Simulation summary

Q: What does r2SCAN give for Cu9Mn3Nd2P7 in P-6 (remark: metallic, and in good metals electrons carry most of the heat)?
A: The ratio of bulk to shear moduli (K/G) is 1.96, the v_l is 5.37 km/s, the transverse wave speed c_T is 2.96 km/s, the mean sound velocity v_m is 3.30 km/s, the Debye temp. is 402 K and the glass limit of κ_lat is 1.1 W m-1 K-1.

Task: estimate the r2SCAN+U result for CrO6SnZr in P4_2nm.
Answer: ratio of bulk to shear moduli (K/G) 2.40, v_l 7.72 km/s, transverse wave speed c_T 4.00 km/s, mean sound velocity v_m 4.47 km/s, Debye temp. 590 K and glass limit of κ_lat 1.7 W m-1 K-1

Task: estimate the r2SCAN result for RhSn4Sr in Cmcm (remark: metallic, and in good metals electrons carry most of the heat).
Answer: ratio of bulk to shear moduli (K/G) 3.18, v_l 3.55 km/s, transverse wave speed c_T 1.67 km/s, mean sound velocity v_m 1.88 km/s, Debye temp. 192 K and glass limit of κ_lat 0.45 W m-1 K-1

Task: estimate the r2SCAN result for HfTaO3N in P21.
Answer: ratio of bulk to shear moduli (K/G) 2.03, v_l 6.18 km/s, transverse wave speed c_T 3.37 km/s, mean sound velocity v_m 3.76 km/s, Debye temp. 501 K and glass limit of κ_lat 1.4 W m-1 K-1

Task: estimate the r2SCAN result for In6NiRh5 in P2/m (remark: metallic, and in good metals electrons carry most of the heat).
Answer: ratio of bulk to shear moduli (K/G) 2.72, v_l 4.77 km/s, transverse wave speed c_T 2.37 km/s, mean sound velocity v_m 2.66 km/s, Debye temp. 312 K and glass limit of κ_lat 0.82 W m-1 K-1

Q: What does r2SCAN give for Ir2ScY in P4/mmm (remark: metallic, and in good metals electrons carry most of the heat)?
A: The ratio of bulk to shear moduli (K/G) is 2.64, the v_l is 4.47 km/s, the transverse wave speed c_T is 2.24 km/s, the mean sound velocity v_m is 2.52 km/s, the Debye temp. is 285 K and the glass limit of κ_lat is 0.72 W m-1 K-1.

Task: estimate the r2SCAN result for AuPt4Zn in P4/mmm (remark: metallic, and in good metals electrons carry most of the heat).
Answer: ratio of bulk to shear moduli (K/G) 3.78, v_l 4.00 km/s, transverse wave speed c_T 1.77 km/s, mean sound velocity v_m 2.00 km/s, Debye temp. 240 K and glass limit of κ_lat 0.68 W m-1 K-1

Task: estimate the r2SCAN result for B4MoV2 in Immm (remark: metallic, and in good metals electrons carry most of the heat).
Answer: ratio of bulk to shear moduli (K/G) 1.30, v_l 9.76 km/s, transverse wave speed c_T 6.01 km/s, mean sound velocity v_m 6.63 km/s, Debye temp. 955 K and glass limit of κ_lat 2.8 W m-1 K-1

Q: What does r2SCAN give for BCoNb in P-62m (remark: metallic, and in good metals electrons carry most of the heat)?
A: The ratio of bulk to shear moduli (K/G) is 1.60, the v_l is 7.69 km/s, the transverse wave speed c_T is 4.49 km/s, the mean sound velocity v_m is 4.98 km/s, the Debye temp. is 667 K and the glass limit of κ_lat is 1.9 W m-1 K-1.

Task: estimate the r2SCAN result for BaSr2Al5 in P63/mmc (remark: metallic, and in good metals electrons carry most of the heat).
Answer: ratio of bulk to shear moduli (K/G) 1.39, v_l 4.87 km/s, transverse wave speed c_T 2.95 km/s, mean sound velocity v_m 3.26 km/s, Debye temp. 323 K and glass limit of κ_lat 0.66 W m-1 K-1

Q: What does r2SCAN give for κ-BMo4Zr9 (remark: metallic, and in good metals electrons carry most of the heat)?
A: The ratio of bulk to shear moduli (K/G) is 2.85, the v_l is 5.23 km/s, the transverse wave speed c_T is 2.56 km/s, the mean sound velocity v_m is 2.87 km/s, the Debye temp. is 316 K and the glass limit of κ_lat is 0.79 W m-1 K-1.

Q: What does r2SCAN+U give for FeO8RuSr4 in Cmmm?
A: The ratio of bulk to shear moduli (K/G) is 1.82, the v_l is 6.43 km/s, the transverse wave speed c_T is 3.62 km/s, the mean sound velocity v_m is 4.03 km/s, the Debye temp. is 500 K and the glass limit of κ_lat is 1.3 W m-1 K-1.

Q: What does r2SCAN give for Ba3Cl2In2O5 in I4/mmm?
A: The ratio of bulk to shear moduli (K/G) is 2.03, the v_l is 4.57 km/s, the transverse wave speed c_T is 2.49 km/s, the mean sound velocity v_m is 2.78 km/s, the Debye temp. is 311 K and the glass limit of κ_lat is 0.75 W m-1 K-1.

Task: estimate the r2SCAN result for MnPt2Zn8 in Immm (remark: metallic, and in good metals electrons carry most of the heat).
Answer: ratio of bulk to shear moduli (K/G) 3.65, v_l 4.01 km/s, transverse wave speed c_T 1.79 km/s, mean sound velocity v_m 2.02 km/s, Debye temp. 247 K and glass limit of κ_lat 0.71 W m-1 K-1

Q: What does r2SCAN+rVV10 give for BaMn4Sb12 in Im-3 (remark: metallic, and in good metals electrons carry most of the heat)?
A: The ratio of bulk to shear moduli (K/G) is 1.37, the v_l is 3.52 km/s, the transverse wave speed c_T is 2.14 km/s, the mean sound velocity v_m is 2.36 km/s, the Debye temp. is 238 K and the glass limit of κ_lat is 0.49 W m-1 K-1.

Q: What does r2SCAN+U+rVV10 give for Br9Rb3V2 in P6_3/mmc?
A: The ratio of bulk to shear moduli (K/G) is 2.67, the v_l is 2.51 km/s, the transverse wave speed c_T is 1.25 km/s, the mean sound velocity v_m is 1.40 km/s, the Debye temp. is 133 K and the glass limit of κ_lat is 0.28 W m-1 K-1.